DFT results

## CeTaC₂ (cerium tantalum carbide) (C2/m)
r2SCAN, harmonic, at constant volume results
harmonic vibrational heat capacity at 298 K calculated with r2SCAN: 80.0 J/(mol K)

## F₈ISc₃ (P4/mmm)
r2SCAN, harmonic, at constant volume results
harmonic vibrational heat capacity at 298 K calculated with r2SCAN: 256 J/(mol K)

## Mo-Pt compound MoPt (Pmma)
PET-OMAD-S (machine-learned potential) results
lowest optical-branch frequency at the BZ center (negative for an imaginary mode): 95.46 cm^-1
mean linear expansion coefficient α at 300 K: 6.621 ppm/°C
thermodynamic Grüneisen parameter γ_th at 300 K: 2.163
molar heat capacity at constant pressure and 300 K: 47.86 J/(mol K)
entropy S at T = 298.15 K: 65.52 J/(mol K)

## rock salt rubidium iodide (RbI)
PBEsol results
mean linear expansion coefficient α at 300 K: 41.92 ppm/°C
thermodynamic Grüneisen parameter γ_th at 300 K: 1.645
molar heat capacity at constant pressure and 300 K: 52.62 J/(mol K)
entropy S at T = 298.15 K: 118.24 J/(mol K)
measured: linear thermal expansion coefficient = 39 10⁻⁶/K (rocksalt, 293 K), Grüneisen parameter = 1.51 (300 K), heat capacity = 52.3 J/(mol K) (298 K), standard entropy = 118.4 J/(mol K) (298 K)

## Ca-Au-Bi compound CaAuBi (F4̄3m)
PET-OMAD-S (machine-learned potential) results
lowest optical-branch frequency at the BZ center (negative for an imaginary mode): 93.56 cm^-1
mean linear expansion coefficient α at 300 K: 17.10 ppm/°C
thermodynamic Grüneisen parameter γ_th at 300 K: 1.850
molar heat capacity at constant pressure and 300 K: 74.85 J/(mol K)
entropy S at T = 298.15 K: 134.61 J/(mol K)

## Hg-Pb-Bi compound HgPb₅Bi₂ (Pmmm)
PBEsol, quasi-harmonic to first order, at constant pressure, with the electrons' part, if any results
PBEsol specific heat at constant pressure at 300 K: 216.8 J/(mol K)

## AcNbO₄ (actinium niobium oxide) (I4₁/a)
PBEsol, quasi-harmonic to first order, at constant pressure results
PBEsol specific heat at constant pressure at 300 K: 118.8 J/(mol K)

## Ca₂CoMnO₆ (calcium cobalt manganese oxide) (R3̄)
PBEsol, harmonic, at constant volume results
constant-volume heat capacity at 298 K (PBEsol, harmonic approximation): 198 J/(mol K)

## MoSi2O5(AsO4) (Ccc2)
a learned potential, harmonic, on a structure that the potential relaxed and DFT didn't results
upper-to-lower edge frequency ratio of the lowest phonon band gap (machine-learning potential, 1 if no gap): 1.02
MLIP zero-point energy E_ZPE: 92.2 meV per atom
MLIP vibrational entropy S_vib at 298 K: 212 J/(mol K)

## Cs₂NaBiF₆ (cesium sodium bismuth fluoride) (Fm3̄m)
a learned potential, harmonic, on a structure that the potential relaxed and DFT didn't results
upper-to-lower edge frequency ratio of the lowest phonon band gap (machine-learning potential, 1 if no gap): 1.12
MLIP zero-point energy E_ZPE: 29.7 meV per atom
MLIP vibrational entropy S_vib at 298 K: 383 J/(mol K)

## BaAlGe (barium aluminum germanide) (P6₃/mmc)
PBEsol, harmonic, at constant volume results
constant-volume heat capacity at 298 K (PBEsol, harmonic approximation): 70.5 J/(mol K)

## Y2SbP (P4/mmm)
PET-OMAD-S (machine-learned potential) results
mean linear expansion coefficient α at 300 K: 9.682 ppm/°C
thermodynamic Grüneisen parameter γ_th at 300 K: 1.402
molar heat capacity at constant pressure and 300 K: 96.00 J/(mol K)
entropy S at T = 298.15 K: 139.96 J/(mol K)

## Li₄WO₅ (lithium tungsten oxide) (P1̄)
r2SCAN+U, harmonic, at constant volume results
phonon heat capacity at 298 K in the harmonic approximation (r2SCAN+U): 184 J/(mol K)

## CSi₃Zr₅ (P6₃/mcm)
PBEsol, quasi-harmonic to first order, at constant pressure, with the electrons' part, if any results
PBEsol specific heat at constant pressure at 300 K: 201.6 J/(mol K)

## Ba₂FN (R3̄m), temperature: 600
self-consistent phonons (a learned potential corrected by PBEsol, on DFT's structure as the potential relaxed it when warm) results
vibrational entropy at 600 K (SCPH, PBEsol-corrected ML potential): 217.2 J/(mol K)
lowest dynamically stable temperature from SCPH with a PBEsol-corrected potential: 0.0 K

## zirconium silicon telluride (ZrSiTe) (P4/nmm)
r2SCAN+rVV10, harmonic results
max. phonon freq. (r2SCAN): 340 cm^-1
ω of the most imaginary phonon mode (vdW-corrected r2SCAN, negative, 0 if absent): 0 cm^-1
lowest optical phonon frequency ω_opt(Γ) in r2SCAN (< 0 if imaginary): 74 cm^-1
harmonic vibrational heat capacity at 298 K calculated with r2SCAN: 69.0 J/(mol K)